Within HSE06, HgIn2PbBr4 in C2/m is found to have a computed minimum direct band gap of 2.623 eV and a directionally averaged hole effective mass (harmonic mean) of 0.679 m0.

SrMg7O8 in P3m1 was studied in PBEsol, where its computed minimum direct band gap equals 3.002 eV.

Within r²SCAN, Na₂SO₄ in I4̄2m, tetragonal is found to have a computed minimum direct band gap of 5.758 eV.

Within HSE12+SOC, BaZrAs₂O₈ in C2/m, monoclinic is found to have a computed minimum direct band gap of 6.374 eV.